Calculated properties

We ran r²SCAN on WPt<sub>2</sub>Ni [I4/mmm] and found that its phonon-limited resistivity at 300 K is 22.0 μΩ cm.